Simulation summary

r2SCAN predicts that the (010) surface of Ca2ZnSi3 (Fmmm, orthorhombic) (terminated by 1.5 Ca (out of 2 Ca), with ZnSi3 beneath and, on the other side, terminated by 0.5 Ca (out of 2 Ca), with ZnSi3 beneath) has an average surface formation energy of 1.08 J/m2 and a mean direction-averaged surface stress (tensile positive) of 0.3 N/m.